At the DFT-r2SCAN level, Co2Pd6Cu [P-6m2] shows a hyperbolic window width of 0.00 eV and an average imaginary part of the interband relative permittivity (800–2500 nm) of 50.
According to DFT-r2SCAN, TaRu5 [P-62m] has a hyperbolic window width of 0.00 eV and an average imaginary part of the interband relative permittivity (800–2500 nm) of 92.
At the DFT-r2SCAN level, ordered SrIn₂.₅Al₁.₅ [P4̄m2, tetragonal] shows a hyperbolic window width of 0.11 eV and an average imaginary part of the interband relative permittivity (800–2500 nm) of 25.
At the DFT-r2SCAN level, BaRh₅P₂ [Immm, orthorhombic] shows a hyperbolic window width of 0.00 eV and an average imaginary part of the interband relative permittivity (800–2500 nm) of 38.
At the DFT-r2SCAN level, Sr2Au4Sn3Sb [P-4m2] shows a hyperbolic window width of 0.00 eV and an average imaginary part of the interband relative permittivity (800–2500 nm) of 36.
At the DFT-r2SCAN level, LaAu₃In₇ [R3̄c, rhombohedral] shows a hyperbolic window width of 0.00 eV and an average imaginary part of the interband relative permittivity (800–2500 nm) of 64.
According to DFT-r2SCAN, WC-type CrC has a hyperbolic window width of 0.00 eV and an average imaginary part of the interband relative permittivity (800–2500 nm) of 22.
At the DFT-r2SCAN level, ordered MgIn₄.₅Ga₀.₅ [P4/mmm, tetragonal] shows a hyperbolic window width of 0.00 eV and an average imaginary part of the interband relative permittivity (800–2500 nm) of 103.
According to DFT-r2SCAN, MgV₂Rh₃ [P4/mmm, tetragonal] has a hyperbolic window width of 0.00 eV and an average imaginary part of the interband relative permittivity (800–2500 nm) of 49.
At the DFT-r2SCAN level, Mg₃Pt₂Ga₃ [Cmcm, orthorhombic] shows a hyperbolic window width of 0.00 eV and an average imaginary part of the interband relative permittivity (800–2500 nm) of 55.
At the DFT-r2SCAN level, V₃Fe [P4/mmm, tetragonal] shows a hyperbolic window width of 0.00 eV and an average imaginary part of the interband relative permittivity (800–2500 nm) of 44.
According to DFT-r2SCAN, Mg7Ag2Zn2 [Imm2] has a hyperbolic window width of 0.00 eV and an average imaginary part of the interband relative permittivity (800–2500 nm) of 62.
According to DFT-r2SCAN, Sc₂Ni₆Ga [C2/m, monoclinic] has a hyperbolic window width of 0.00 eV and an average imaginary part of the interband relative permittivity (800–2500 nm) of 51.
According to DFT-r2SCAN, Mg₈Ir [I4/mmm, tetragonal] has a hyperbolic window width of 0.00 eV and an average imaginary part of the interband relative permittivity (800–2500 nm) of 54.
At the DFT-r2SCAN level, AgMnOTe [P4/nmm, tetragonal] shows a hyperbolic window width of 1.21 eV and an average imaginary part of the interband relative permittivity (800–2500 nm) of 3.7.
At the DFT-r2SCAN level, Nb2B3 [Cmcm] shows a hyperbolic window width of 0.00 eV and an average imaginary part of the interband relative permittivity (800–2500 nm) of 46.
At the DFT-r2SCAN level, LaY₄Al₅ [P4/mmm, tetragonal] shows a hyperbolic window width of 0.00 eV and an average imaginary part of the interband relative permittivity (800–2500 nm) of 26.
According to DFT-r2SCAN, MgHf2Zn6 [P6/mmm] has a hyperbolic window width of 0.00 eV and an average imaginary part of the interband relative permittivity (800–2500 nm) of 37.
According to DFT-r2SCAN, La₂PdPt₃Al₄ [P4̄m2, tetragonal] has a hyperbolic window width of 0.00 eV and an average imaginary part of the interband relative permittivity (800–2500 nm) of 39.
At the DFT-r2SCAN level, Sc₆Ga₂Al [P6̄2m, hexagonal] shows a hyperbolic window width of 0.00 eV and an average imaginary part of the interband relative permittivity (800–2500 nm) of 25.
At the DFT-r2SCAN level, BaMgAg2Zn2 [P-3m1] shows a hyperbolic window width of 0.00 eV and an average imaginary part of the interband relative permittivity (800–2500 nm) of 29.
According to DFT-r2SCAN, Sr₃Zn₂In₉ [Immm, orthorhombic] has a hyperbolic window width of 0.00 eV and an average imaginary part of the interband relative permittivity (800–2500 nm) of 47.
According to r2SCAN+rVV10, Sr4Ni [Cmce] has a hyperbolic window width of 0.00 eV and an average imaginary part of the interband relative permittivity (800–2500 nm) of 33.
According to DFT-r2SCAN, Mg₃HfRh₄ [P4/mmm, tetragonal] has a hyperbolic window width of 0.00 eV and an average imaginary part of the interband relative permittivity (800–2500 nm) of 29.
At the DFT-r2SCAN level, Pt₃B [P6₃22, hexagonal] shows a hyperbolic window width of 0.00 eV and an average imaginary part of the interband relative permittivity (800–2500 nm) of 47.
According to DFT-r2SCAN, FeCuAl2 [P4/mmm] has a hyperbolic window width of 0.00 eV and an average imaginary part of the interband relative permittivity (800–2500 nm) of 27.
At the DFT-r2SCAN level, LaMgSi₃ [Cmcm, orthorhombic] shows a hyperbolic window width of 0.00 eV and an average imaginary part of the interband relative permittivity (800–2500 nm) of 43.
At the DFT-r2SCAN level, SrLaAuZn [P4mm, tetragonal] shows a hyperbolic window width of 0.00 eV and an average imaginary part of the interband relative permittivity (800–2500 nm) of 40.
At the DFT-r2SCAN level, Ba₃Cu₉Zn₂ [Immm, orthorhombic] shows a hyperbolic window width of 0.00 eV and an average imaginary part of the interband relative permittivity (800–2500 nm) of 39.
At the DFT-r2SCAN level, La3Tl5 [Cmcm] shows a hyperbolic window width of 0.00 eV and an average imaginary part of the interband relative permittivity (800–2500 nm) of 39.
At the DFT-r2SCAN level, CaAg₈Al₄ [I4/mmm, tetragonal] shows a hyperbolic window width of 0.00 eV and an average imaginary part of the interband relative permittivity (800–2500 nm) of 49.
According to DFT-r2SCAN, Sc₃Ni₂CuZn₃ [P6̄2m, hexagonal] has a hyperbolic window width of 0.00 eV and an average imaginary part of the interband relative permittivity (800–2500 nm) of 40.